According to DFT-LDA, Fe9Co2Ni (#123) has a conventional cell volume of 126.7 Å³, a number of formula units Z of 1 and a volume per atom of 10.56 Å³. According to SevenNet-0 (machine-learned potential), Co2NiAl6 (#164) has a unit cell volume (9 atoms) of 134.4 Å³. According to DFT (PBEsol), Mg2Y3In (#164) has a unit cell volume of 156.0 Å³, a number of formula units Z of 1 and a volume per atom of 26.00 Å³. At the HSE06 hybrid DFT level, MgMnP (#129) (remark: doubtful) shows a conventional cell volume (6 atoms) of 99.14 Å³. At the r2SCAN+rVV10 level, BaPbBiTaO6 (#8) shows a conventional cell volume of 307.1 Å³ and a number of atoms in the cell of 20. At the SCAN+rVV10 level, AlB3P4 (#160) shows a unit cell volume (hexagonal axes, 24 atoms) of 324.8 Å³. At the PBE+U level, filled skutterudite GdFe4As12 shows a unit cell volume of 580.4 Å³, a number of formula units Z of 2 and a volume per atom of 17.07 Å³. According to HSE06 hybrid DFT, CuAlTe2 (#31) has a volume of the unit cell of 223.0 Å³ and a number of formula units Z of 2. According to DFT (PBEsol), Na2LiWO3F3 (#146) has a unit cell volume (hexagonal axes) of 374.1 Å³ and a number of atoms in the cell of 30. At the r2SCAN meta-GGA level, BiPt2O4 (#88) shows a unit-cell volume (28 atoms) of 356.7 Å³. According to HSE06 hybrid DFT, BaSr2Al2HfO8 (#147) has a unit cell volume of 198.1 Å³ and a number of formula units Z of 1. At the r2SCAN+rVV10 level, KHBr3 (#14) shows a volume of the conventional unit cell of 582.6 Å³ and a number of formula units Z of 4. According to r2SCAN+D4, Bi2GeS4 (#166) has a conventional cell volume (hexagonal axes, Z = 3) of 516.8 Å³. According to r2SCAN+rVV10, Sr3Th2ZrP6 (C2/m) has a volume of the conventional unit cell (Z = 2) of 623.5 Å³ and a volume per atom of 25.98 Å³. At the MACE-MPA-0 (machine-learned potential) level, ordered BaCu2Te0.75Se1.25 (#6) shows a unit cell volume (20 atoms) of 482.3 Å³. At the DFT (PBEsol) level, Ag3SbTe4 (#12) shows a unit-cell volume (Z = 2) of 408.7 Å³.